Simulation summary

compound & space group & theory & result \\
\hline
CeYN2 & R-3m, #166 & r2SCAN meta-GGA & shear modulus G 99 GPa; Young's modulus of elasticity 242 GPa \\
W6Fe7 & R-3m & r2SCAN meta-GGA & shear modulus G 112 GPa; Young's modulus of elasticity 286 GPa \\
Rh(O2)F4 & P-1, #2 & r2SCAN+rVV10 & shear modulus G 11.1 GPa; Young's modulus of elasticity 28.4 GPa; Poisson's ratio (μ) 0.28; density ρ 3.60 g/cm^3; bulk modulus of elasticity 16.5 GPa; A_U 5.9 \\
W3Cr & Fm-3m, #225 & r2SCAN meta-GGA & shear modulus G 150 GPa; Young's modulus of elasticity 384 GPa; Poisson's ratio (μ) 0.28; density ρ 16.8 g/cm^3; bulk modulus of elasticity 295 GPa; A_U 0.12 \\
BaGaBi & P3m1 & r2SCAN+rVV10 & shear modulus G 20.3 GPa; Young's modulus of elasticity 51.3 GPa; Poisson's ratio (μ) 0.27; density ρ 6.91 g/cm^3; bulk modulus of elasticity 36.5 GPa; A_U 2.2 \\
VMoO3 & R-3, #148 & r2SCAN+U & shear modulus G 80 GPa; Young's modulus of elasticity 214 GPa \\
TiTaC & P-1, #2 & r2SCAN meta-GGA & shear modulus G 119 GPa; Young's modulus of elasticity 298 GPa \\
Pb3O(OH)2I2 & C2/m, #12 & r2SCAN meta-GGA & shear modulus G 7.4 GPa; Young's modulus of elasticity 19.2 GPa; Poisson's ratio (μ) 0.30; density ρ 6.32 g/cm^3; bulk modulus of elasticity 13.5 GPa; A_U 2.3 \\
CaBi2O6 & P-31m, #162 & r2SCAN+rVV10 & shear modulus G 45 GPa; Young's modulus of elasticity 117 GPa \\
AuNbS2 & P63/mmc, #194 & r2SCAN meta-GGA & shear modulus G 49.6 GPa; Young's modulus of elasticity 130 GPa; Poisson's ratio (μ) 0.31; density ρ 7.82 g/cm^3; bulk modulus of elasticity 103 GPa; A_U 2.1 \\
Tl2BaTe2 & R-3m & r2SCAN+rVV10 & shear modulus G 14 GPa; Young's modulus of elasticity 35 GPa \\
Y6BiP3S2 & C2/m & r2SCAN meta-GGA & shear modulus G 55.5 GPa; Young's modulus of elasticity 136 GPa; Poisson's ratio (μ) 0.23; density ρ 5.24 g/cm^3; bulk modulus of elasticity 83.5 GPa; A_U 0.56 \\